Simulation summary

[r²SCAN] Cs2YbFe(CN)6 in Fm-3m: computed minimum direct energy gap = 0.99 eV, computed band gap with SOC = 0.55 eV
[LDA] orthorhombic HfZr3N4 in Pmmm, orthorhombic: cell volume per atom = 11.5 Å^3/atom
[r²SCAN] cubic CoAl2 in Fd-3m, cubic: interband contribution to ε2 at 3 eV = 12, interband contribution to ε2 at 5 eV = 11
[SevenNet-0 (machine-learned potential)] monoclinic Ba2SrP2O6 in C2/m, monoclinic, in the Ba2SrB2O6 lattice: lowest optical phonon frequency at Γ (imaginary shown as negative) = 24.01 cm⁻¹
[r2SCAN+D3(BJ)] monoclinic SbS2 in C2/m, monoclinic: conduction-band effective mass = 0.30 mₑ
[r²SCAN] monoclinic Zr2RhGa in P21/m, monoclinic: plasma frequency = 2.85 eV, root-mean-square Fermi velocity = 2.63 ×10⁵ m/s, electrical resistivity times electron MFP = 17.6 ×10⁻¹⁶ Ω m², minimum unscreened plasma frequency = 2.38 eV, plasma frequency along the direction where it is highest = 3.08 eV, ρλ product along the best axis = 15.5 ×10⁻¹⁶ Ω m²
[r2SCAN with HSE06 band edges] monoclinic Pb5Zr4TiO15 in Cm, monoclinic, Tl substitutional on Pb, 2a site, fractional coordinates -0.0, 0, 0.8, growth limit where the defect forms most readily (remark: further charges may be stable): charge-state +1 formation energy (EF at the VB maximum) = 0.31 eV, charge-state -1 formation energy (EF at the VB maximum) = 1.79 eV
[r2SCAN+rVV10] CaTi4Te8 in R-3m: average Bader charge of Ca = 1.45 e, average Bader charge of Ti = 1.47 e, average Bader charge of Te = -0.92 e
[PET-OMAD-S+D3(BJ) (machine-learned potential)] monoclinic Ba2LaBiO6 in C2/m, monoclinic, -4.5% strain applied along the [010] axis: lowest optical phonon frequency at Γ (imaginary shown as negative) = 43.00 cm⁻¹
[r2SCAN+U] monoclinic Ca3Fe12Ti16GeO48 in Cm, monoclinic (remark: the magnetic order is undecided): largest atomic magnetic moment = 3.44 μ_B, magnetization = 0.67 T, FM stabilisation energy against the most favourable competing order = 0.0 meV per magnetic atom
[r²SCAN] monoclinic Fe2Pd8Al in C2/m, monoclinic: electron occupation of the 3d subshell per iron atom = 6.4, centroid of the occupied Fe 3d PDOS (EF = 0) = -3.92 eV, electron occupation of the 4d subshell per palladium atom = 9.3, centroid of the occupied Pd 4d PDOS (EF = 0) = -3.00 eV, electron occupation of the 3p subshell per aluminum atom = 2.0, centroid of the occupied Al 3p PDOS (EF = 0) = -3.82 eV
[r²SCAN] SrZnSn2 in Cmcm, (110) surface: electron work function = 3.16 eV
[r2SCAN+rVV10 with HSE06 band edges] I4/mmm Pr2O2Te(103) on F-43m GaAs(110) (remark: 4f levels left out): valence band offset Ev(Pr2O2Te) − Ev(GaAs) = -0.278 eV, conduction band offset Ec(Pr2O2Te) − Ec(GaAs) = 0.663 eV
[r2SCAN+rVV10] film of C15 HfMo2(111) on orthorhombic BaSi2O5(100): minimum distance across the interface d_min = 2.16 Å, interface dipole barrier = 2.42 eV
[r2SCAN+rVV10] Cd4TeSe2S in I-42m, at 300 K: a-axis lattice thermal conductivity of a single 100 nm grain = 1.9 W m⁻¹ K⁻¹, κL ∥ b (within one 100 nm grain) = 1.9 W m⁻¹ K⁻¹, intragranular κ_lat along the c axis (grain size 100 nm) = 1.8 W m⁻¹ K⁻¹
[r²SCAN] orthorhombic V3Sn (110) surface in Cmcm, orthorhombic, outermost layer Sn, subsurface V: sphere-integrated magnetisation of the outermost vanadium atoms = 0.04 μ_B
[r2SCAN+rVV10] film of orthorhombic V3B4(110) on monoclinic Sc2Si2O7(010) (remark: this method failed a lab check: work of separation): work of interfacial separation = 1.85 J m⁻²
[HSE06] cubic Ir7Cd in Fm-3m, cubic, in the Ir7In lattice (remark: doubtful): density of states N(E) averaged over approximately EF ± 0.2 eV = 0.541 states/eV per atom
[r²SCAN] tetragonal PtAu6Zn in I4/mmm, tetragonal: Vzz(Zn) = 1.25 ×10²¹ V/m², asymmetry parameter η of the Zn EFG tensor = 0.00, Zn quadrupolar coupling constant CQ (absolute value) = 3.67 MHz, highest Zn NQR frequency = 1.10 MHz
[GAM] monoclinic Sr2MgAl3 in Cm, monoclinic (remark: doubtful: it includes the strain energy of another functional's geometry): E_f = 0.36 eV per atom
[r2SCAN+rVV10] hexagonal BaAgAs in P63/mmc, hexagonal: orientation-averaged linear CTE (1000 K) = 14.7 ×10⁻⁶ K⁻¹
[MACE-MPA-0 (machine-learned potential)] hexagonal SrNiP in P-6m2, hexagonal: Hill-averaged shear modulus GH = 43.64 GPa, VRH Young's modulus = 108.9 GPa, elastic constant C11 = 150.3 GPa, elastic constant C12 = 52.92 GPa, elastic constant C13 = 35.05 GPa, elastic constant C33 = 111.5 GPa
[r²SCAN] FeCoPt2 in P4/mmm: cell volume per atom = 13.7 Å^3/atom
[SCAN+rVV10] rhombohedral P4Se3 in R-3m, rhombohedral: cell volume per atom = 20.8 Å^3/atom